Simulation summary

vdW-DF2 predicts that tetragonal Li$_{5}$InF$_{8}$ (I$\bar{4}$m2, #119) has a unit cell volume of 290.9 Å³ and a number of atoms in the cell of 28.
r2SCAN gives monoclinic Ca$_{3}$Al$_{2}$P$_{4}$ (C2/c, #15) a unit cell volume (36 atoms) of 801.4 Å³.
LDA predicts that orthorhombic CdZnSe$_{2}$ (Pmc2$_{1}$, #26) has a unit cell volume (8 atoms) of 196.2 Å³ and a volume per atom of 24.53 Å³.
HSE06 predicts that orthorhombic K$_{2}$CuBi (Cmcm, #63) has a unit cell volume of 556.9 Å³ and a number of formula units Z of 4.
r2SCANh predicts that SmK3Sb2O6 (P-3m1, #164) has a unit cell volume of 229.7 Å³, a number of formula units Z of 1 and a volume per atom of 19.14 Å³.
PET-OMAD-S (machine-learned potential) predicts that monoclinic FeTeS (P2$_{1}$/c, #14) has a unit cell volume (Z = 4) of 200.7 Å³.
r2SCAN+rVV10 gives tetragonal LaCoIn$_{2}$Bi (P4/mmm, #123) a unit cell volume (Z = 1) of 126.1 Å³.
MACE-MPA-0 (machine-learned potential) gives K2InGaS4 (Pc) a unit cell volume (16 atoms) of 451.4 Å³.
PBE predicts that AlAs has a unit cell volume (8 atoms) of 188.7 Å³.
PET-OMat-S+D3(BJ) (machine-learned potential) gives W3MoSe8 (P-6m2) a unit cell volume of 239.3 Å³ and a number of atoms in the cell of 12.
PBEsol gives orthorhombic Ta$_{11}$Mo (Cmmm, #65) a unit cell volume of 417.9 Å³ and a number of formula units Z of 2.
MACE-MPA-0+D3(BJ) (machine-learned potential) gives hexagonal SrMnO$_{3}$ (P6$_{3}$/mmc, #194) (remark: not the ground state) a unit cell volume (Z = 2) of 125.1 Å³.
r2SCAN+D3(BJ) predicts that monoclinic TiReMoS$_{3}$Se$_{3}$ (Cm, #8) has a unit cell volume (18 atoms) of 347.9 Å³.
r2SCAN predicts that monoclinic Al$_{6}$As$_{5}$P (Cm, #8) has a unit cell volume (Z = 2) of 539.3 Å³.
PBEsol predicts that ferroelectric NaNO$_{2}$ has a unit cell volume (8 atoms) of 106.1 Å³.
LDA predicts that rhombohedral SnGeSeTe (R3m, #160) has a unit cell volume (hexagonal axes) of 306.6 Å³ and a number of formula units Z of 3.